DFT results

Formula, Space group, System, Method, Remark, Result
largely disordered Ba3Ca on amorphous HfO2 with 4.5 O/nm² between them, -, -, r²SCAN with HSE06 band edges, a learned potential made the glass; doubtful, hole injection barrier 4.726 eV
2D heterostructure gallium telluride/Mo₀.₇₅W₀.₂₅S₂, -, -, HSE06 with r²SCAN's spin-orbit shift, -, calculated E_g(Mo₀.₇₅W₀.₂₅S₂) 2.064 eV; calculated E_g(GaTe) 2.105 eV
Fm-3m NaH(100) on P42/mnm SnO2(100), -, -, r²SCAN+rVV10 with HSE06 band edges, -, VBM of NaH relative to SnO₂ 2.86 eV; CBM of NaH relative to SnO₂ 4.90 eV
Rh₂PdAl₃, No. 123, -, r2SCAN, -, reflectivity at 450 nm 38 %; reflectivity at 550 nm 49 %; reflectivity at 633 nm 54 %; reflectivity at 650 nm 55 %
cubic antiperovskite Ca₃AuN, -, uniaxial [001] strain of +2.4%, r²SCAN+SOC, -, density of electronic states g(E) within roughly 0.2 eV on either side of the Fermi level 0.407 states/eV per atom; E_strain 3.999 meV atom⁻¹; tension-positive uniaxial stress 2.334 GPa
BeSnAsP, No. 9, -, r2SCAN, -, frequency of the strongest IR mode 559 cm-1; I_IR of the strongest band 288 km/mol; summed IR intensity ΣI_IR 1124 km/mol; maximum polar-mode LO frequency ω_LO 575 cm-1
ScCr₂Pd₉, No. 123, -, r2SCAN, -, occupation n_3d per Sc atom 1.7; band center ε_3d − E_F of occupied Sc states -2.74 eV; occupation n_3d per Cr atom 4.8; band center ε_3d − E_F of occupied Cr states -1.79 eV; occupation n_4d per Pd atom 9.3; band center ε_4d − E_F of occupied Pd states -2.79 eV
MgVSiO5, Cc, -, HSE06, -, maximum absolute local magnetic moment on V (atomic-sphere integration) 0.74 μB
SnHfMoS₆, No. 156, at a pressure of 2 GPa, PBEsol+DMFT, -, long-time d-shell moment in the paramagnet (maximum over sites) 0.374 μB; largest instantaneous d-shell magnetic moment 1.889 μB; mass enhancement m*/m 1.345
Pd₃Ir, No. 194, -, r2SCAN, -, density of electronic states g(E) within roughly 0.2 eV on either side of the Fermi level 1.758 states/eV per atom
GaSiSe3, P-31m, -, r²SCAN+rVV10 and r²SCAN, -, frequency of the strongest IR mode 424 cm-1; I_IR of the strongest band 611 km/mol; summed IR intensity ΣI_IR 1447 km/mol; maximum polar-mode LO frequency ω_LO 441 cm-1
MnPt₆Al, No. 123, -, r2SCAN, -, colour parameter L* 81; color coordinate a* 3; b* -4; CIELAB chroma C* 5